Simulation summary

Co2B on a GaN(0001) substrate
functional: r2SCAN with HSE06 band edges
remark: this method failed its lab check
Ec − EF at the interface: 1.09 eV
EF − Ev at the interface: 2.06 eV

Sr5GeAs2 [P21/c], nonmagnetic calculation
functional: r2SCAN
calculated minimum direct energy gap: 0.64 eV

Zr3B4 [Immm]
functional: HSE06
electronic density of states near the Fermi level (within about 0.4 eV): 0.354 states/eV per atom

TaMo2Se4S2 [R3m]
functional: r2SCAN+rVV10
heat of formation: -0.91 eV atom⁻¹

tetragonal CsAuI3 perovskite [I4/mmm]
functional: r2SCAN+rVV10 shifted to the HSE06 gap
refractive index extrapolated to infinite wavelength: 3.39
clamped-ion dielectric permittivity ε(∞): 11.5
Δn (long-wavelength limit): 1.479
birefringence at 589 nm: 1.468
absorption threshold for vertical transitions at α = 1 μm⁻¹: 0.80 eV

MnRhTeO6 [P-31c], at 300 K
functional: r2SCAN+U
remark: metallic, and in good metals electrons carry most of the heat; the lattice part leaves out scattering by electrons, so may be too high
a-axis phonon thermal conductivity κph: 13 W/m·K
lattice thermal conductivity κl in the b direction: 13 W/m·K
lattice part of the thermal conductivity along c: 5.3 W/m·K

ordered AlSb0.5As0.5 [Pmm2], nonmagnetic calculation
functional: r2SCAN+rVV10
average volume per atom: 25.8 Å³/atom

Rb2Ni2TeO6 [C2/m], at 300 K
functional: r2SCAN+U
lattice thermal conductivity: 3.5 W/m·K
lattice thermal conductivity κ_pure of isotopically pure material: 3.6 W/m·K
κ_lat (grain size 100 nm): 2.6 W/m·K
thermal diffusivity α (lattice only): 1.5 mm²/s
heat capacity at constant volume (Cv): 2.29 MJ/(m³ K)
heat-capacity-weighted mean anharmonic linewidth relative to frequency (%): 2.4